Computed values

crystal, space group, system, method, remark, result, lab value
zircon-type YVO4, -, -, r2SCAN+U, -, shear modulus 53 GPa; elastic modulus 141 GPa, Young's modulus = 133 GPa
ThCoSi3 (thorium cobalt silicide), No. 107, -, r2SCAN, -, shear modulus 78.7 GPa; elastic modulus 199 GPa, -
Tl2Hg2PdCl8 (thallium mercury palladium chloride), No. 12, hole-type charge carriers, HSE06+SOC, -, peak relaxation-time-normalized power factor at room temperature 12 ×10¹⁰ W/(m K² s); peak relaxation-time-normalized power factor at 600 K 18 ×10¹⁰ W/(m K² s); peak relaxation-time-normalized power factor at 900 K 19 ×10¹⁰ W/(m K² s), -
Zr2MoIr intermetallic, No. 225, -, r2SCAN, -, unscreened Drude ħω_p 5.60 eV; lowest plasmon energy 13.29 eV; α_s (opaque sample) 41 %; visible light transmittance of a 10 nm film 19 %; average imaginary part of the interband relative permittivity (800–2500 nm) 25, -
BaBiS2F, No. 129, -, r2SCAN+rVV10, -, formation energy relative to the convex hull 26 meV atom⁻¹; E_coh 4.36 eV atom⁻¹; volumetric mass density 5.83 g/cc; formation energy with SOC -1.944 eV atom⁻¹, -
LaIr6Ge3Si, No. 187, -, r2SCAN, -, color coordinate L* 75; CIELAB a* 0.00; yellowness (b*) 1; C*_ab 1, -
RbY2Cu3S5 (rubidium yttrium copper sulfide), No. 63, -, r2SCAN, -, formation energy relative to the convex hull 6 meV atom⁻¹; E_coh 4.67 eV atom⁻¹; volumetric mass density 4.51 g/cc, -
Pt8Si2B, No. 12, -, r2SCAN, -, Fermi-level DOS projected onto Pt 5d orbitals (per eV per Pt atom) 0.30; Fermi-level DOS projected onto Si 3p orbitals (per eV per Si atom) 0.17; Fermi-level DOS projected onto B 2p orbitals (per eV per B atom) 0.19, -
Ba4CaB3N6, No. 229, -, r2SCAN, -, ε_2 at 3 eV excluding the intraband (Drude) term 0.21; ε_2 at 5 eV excluding the intraband (Drude) term 1.4, -
zinc blende InP, -, "vacancy-mediated Ge diffusion on the In sublattice, q = -2", r2SCAN, -, migration barrier in all three dimensions 2.58 eV; energy at the top of the highest solute-atom jump 2.58 eV, -
HfSe2 (hafnium selenide), No. 166, electron carriers, r2SCAN+SOC, "The undoped crystal's own electrons and holes change the coefficient by 10 μV/K or more up to 10¹⁸ per cm³ at 600 K and up to 10¹⁹ at 900 K, and the second set's often at heavier doping and lower temperature too. Those values hang on the gap, and on giving electrons and holes the same relaxation time. r2SCAN usually makes a gap too narrow. HSE06 gives these bands a gap of 0.83 eV", Seebeck coefficient at room temperature and a carrier concentration of 1e+18 cm⁻³ -536 μV/K; Seebeck coefficient at room temperature and a carrier concentration of 1e+19 cm⁻³ -340 μV/K; Seebeck coefficient at room temperature and a carrier concentration of 1e+20 cm⁻³ -157 μV/K; Seebeck coefficient at room temperature and a carrier concentration of 1e+21 cm⁻³ -45 μV/K, -
Ag2Pd(NO2)4, No. 14, -, r2SCAN, -, shear modulus 6.7 GPa; elastic modulus 18.4 GPa; negative ratio of transverse to axial strain 0.37; volumetric mass density 4.24 g/cc; B 18.9 GPa; universal elastic anisotropy (A_U) 5.8, -